Simulation summary

Task: estimate the r²SCAN result for MgZn2SSe2 (space group Cmc21, orthorhombic).
Answer: unit-cell volume (Z = 4) 546.4 Å³ and volume per atom 22.77 Å³

Q: What does PET-OMAD-S (machine-learned potential) give for monoclinic Nb6C5 (space group C2/m, monoclinic)?
A: The unit-cell volume is 263.2 Å³ and the number of atoms in the cell is 22.

Task: estimate the r2SCAN-L result for Cs2HfF6 (space group P-3m1, trigonal).
Answer: unit-cell volume 176.5 Å³, number of formula units Z 1 and volume per atom 19.61 Å³

Q: What does GGA-PBEsol give for MgZn3Y2Si4 (space group Fmmm, orthorhombic)?
A: The unit-cell volume is 703.2 Å³ and the number of formula units Z is 4.

Task: estimate the HSE result for MnIn (space group P4/mmm, tetragonal) (remark: doubtful).
Answer: unit-cell volume (2 atoms) 40.65 Å³

Task: estimate the r²SCAN result for Fe2Pd5Zn (space group Pbam, orthorhombic).
Answer: unit-cell volume 226.7 Å³ and number of formula units Z 2

Q: What does r²SCAN give for Hg4S2SeTe (space group P3m1, trigonal)?
A: The unit-cell volume is 234.5 Å³ and the number of formula units Z is 1.

Task: estimate the HISS result for CuGeAs2 (space group I-42d).
Answer: unit-cell volume (Z = 4) 337.8 Å³ and volume per atom 21.11 Å³

Task: estimate the GGA-PBEsol result for AlGa7As4Sb4 (space group P3m1).
Answer: unit-cell volume 411.0 Å³ and number of formula units Z 1

Q: What does r2SCAN+rVV10 give for Cr2TaNbC4 (space group P2/m, monoclinic)?
A: The unit-cell volume is 81.00 Å³ and the number of formula units Z is 1.

Task: estimate the PET-OMAD-S (machine-learned potential) result for Ba2CuP2 (space group Cmc21).
Answer: unit-cell volume (Z = 4) 565.5 Å³

Q: What does PET-OMat-S (machine-learned potential) give for Na2SrSe2 (space group P-3m1, trigonal)?
A: The unit-cell volume is 141.9 Å³ and the number of atoms in the cell is 5.

Task: estimate the r²SCAN result for FrZnAs (space group P-6m2, hexagonal).
Answer: unit-cell volume (3 atoms) 95.20 Å³

Q: What does GGA-PBEsol give for CaH2GeO4 (space group I-42d, tetragonal)?
A: The unit-cell volume is 324.9 Å³ and the number of atoms in the cell is 32.

Task: estimate the GGA-PBEsol result for Ca3BeN2O (space group P4/mmm).
Answer: unit-cell volume 97.66 Å³ and number of atoms in the cell 7

Q: What does PET-OMat-S (machine-learned potential) give for Sc4SbTe3S (space group Cm, monoclinic)?
A: The unit-cell volume (18 atoms) is 471.3 Å³.